r²SCAN+rVV10, for the best-conducting or the mean polarisation gives LiCa<sub>2</sub>CuSb<sub>4</sub> in Pm, No. 6 a lowest plasmon energy ħω_p (highest-conductivity or averaged polarization) of 2.78 eV.

PBE, for the best-conducting or the mean polarisation predicts that CaYAu<sub>2</sub> in Fm-3m, No. 225 (wavelength: 633, thickness: 10) has a lowest plasmon energy ħω_p (highest-conductivity or averaged polarization) of 10.41 eV.

r²SCAN, for the best-conducting or the mean polarisation predicts that B2 CoGa (remark: above a zero of ε1 at 1.49 eV that is too damped to count) has a lowest plasmon energy ħω_p (highest-conductivity or averaged polarization) of 19.69 eV.

r²SCAN+rVV10, for the best-conducting or the mean polarisation predicts that Hg<sub>2</sub>Cd in I4/mmm, No. 139 has a lowest plasmon energy ħω_p (highest-conductivity or averaged polarization) of 7.20 eV.

r²SCAN+rVV10, for the best-conducting or the mean polarisation predicts that HfTe<sub>3</sub> in P2<sub>1</sub>/m, No. 11 (remark: above a zero of ε1 at 2.57 eV that is too damped to count) has a lowest plasmon energy ħω_p (highest-conductivity or averaged polarization) of 17.89 eV.

PBEsol, for the best-conducting or the mean polarisation predicts that CaP in Fm-3m, No. 225 (wavelength: 800, thickness: 10) has a lowest plasmon energy ħω_p (highest-conductivity or averaged polarization) of 2.42 eV.

PBEsol, for the best-conducting or the mean polarisation gives PbIn<sub>2</sub>Zr<sub>2</sub>S<sub>4</sub> in P-3m1, No. 164 (wavelength: 633, thickness: 10) (remark: above a zero of ε1 at 3.95 eV that is too damped to count) a lowest plasmon energy ħω_p (highest-conductivity or averaged polarization) of 16.76 eV.

r²SCAN+rVV10, for the best-conducting or the mean polarisation predicts that ZrTiTe<sub>4</sub> in P2/m, No. 10 (remark: above a zero of ε1 at 0.49 eV that is too damped to count) has a lowest plasmon energy ħω_p (highest-conductivity or averaged polarization) of 17.46 eV.

r²SCAN+rVV10, for the best-conducting or the mean polarisation gives Sr2Ag2I in R-3m a lowest plasmon energy ħω_p (highest-conductivity or averaged polarization) of 3.32 eV.

PBEsol, for the best-conducting or the mean polarisation gives PdCu<sub>4</sub>Al<sub>2</sub> in R-3m, No. 166 (wavelength: 800, thickness: 10) (remark: above a zero of ε1 at 2.45 eV that is too damped to count) a lowest plasmon energy ħω_p (highest-conductivity or averaged polarization) of 15.53 eV.

r²SCAN, for the best-conducting or the mean polarisation predicts that Pd<sub>2</sub>B in P-3m1, No. 164 has a lowest plasmon energy ħω_p (highest-conductivity or averaged polarization) of 10.49 eV.

r²SCAN, for the best-conducting or the mean polarisation predicts that Hg<sub>3</sub>IrF<sub>6</sub> in P-31m, No. 162 has a lowest plasmon energy ħω_p (highest-conductivity or averaged polarization) of 3.24 eV.